Simulation summary

CdAs2 [I4122], As vacancy | DD-RSH-CAM | transition level ε(+1/0) measured from the VBM 0.93 eV | transition level ε(+1/0) measured down from the CBM 0.00 eV
tetragonal BaMgO₂ [P4/nmm, no. 129], Mg vacancy (V_Mg) | HSE | transition level ε(−1/−2) measured from the VBM 1.05 eV | transition level ε(−1/−2) measured down from the CBM 3.13 eV
m-hafnium oxide, F–Ti defect pair (F_O–Ti_Hf) | HSE | transition level ε(+1/0) measured from the VBM 3.29 eV | transition level ε(+1/0) measured down from the CBM 2.39 eV | transition level ε(0/−1) measured from the VBM 4.93 eV | transition level ε(0/−1) measured down from the CBM 0.76 eV
zinc blende gallium phosphide, Te–Te defect pair (Te_P–Te_P) | HSE (remark: the host may rearrange around Te_P–Te_P(0)) | transition level ε(+2/0) measured from the VBM 1.93 eV | transition level ε(+2/0) measured down from the CBM 0.30 eV
cubic Na₃SbO₃ [I4̄3m, no. 217], Cr substitutional on Sb (Cr_Sb) | HSE | transition level ε(+1/0) measured from the VBM 0.98 eV | transition level ε(+1/0) measured down from the CBM 3.11 eV | transition level ε(0/−1) measured from the VBM 3.36 eV | transition level ε(0/−1) measured down from the CBM 0.73 eV
β-silicon nitride [P6₃/m, no. 176], Ge–P defect pair (Ge_Si–P_Si) | r²SCAN (remark: Ge_Si–P_Si(-3) has rearranged away from the named sites; some electrons of Ge_Si–P_Si(-3) may be the host's own; Ge_Si–P_Si(-5) has rearranged away from the named sites; some electrons of Ge_Si–P_Si(-5) may be the host's own; Ge_Si–P_Si(-5) may not be converged) | transition level ε(−3/−5) measured from the VBM 4.90 eV
Ca2SnO4 [Pbam], La on Ca's site | r²SCAN with HSE06 band edges | transition level ε(+1/0) measured from the VBM 4.46 eV | transition level ε(+1/0) measured down from the CBM 0.04 eV
4H-SiC [P63mc], P on C's site next to interstitial O | HSE (remark: P_C–O_i(+1) is lower with its parts further apart; at or just beyond a band edge in HSE06) | transition level ε(+3/+1) measured from the VBM -0.01 eV | transition level ε(+3/+1) measured down from the CBM 3.15 eV
tetragonal NdBi₂O₄I [P4/mmm, no. 123], O antisite on the I site (O_I) | r²SCAN with HSE06 band edges (remark: 4f levels left out) | transition level ε(+1/−1) measured from the VBM 0.88 eV | transition level ε(+1/−1) measured down from the CBM 1.17 eV
SiSeS [P21/c], F on S's site | HSE | transition level ε(+1/0) measured from the VBM 1.61 eV | transition level ε(+1/0) measured down from the CBM 2.09 eV | transition level ε(0/−1) measured from the VBM 2.25 eV | transition level ε(0/−1) measured down from the CBM 1.44 eV
cubic Sc2O3 [Ia-3], F on O's site next to Si on Sc's site | PBE0 | transition level ε(+2/0) measured from the VBM 5.08 eV | transition level ε(0/−2) measured from the VBM 5.67 eV
monoclinic ZnAu₂F₈ [P2₁/c, no. 14], Zn antisite on the Au site (Zn_Au) | HSE (remark: further charges may be stable) | transition level ε(0/−1) measured from the VBM 1.49 eV | transition level ε(0/−1) measured down from the CBM 2.43 eV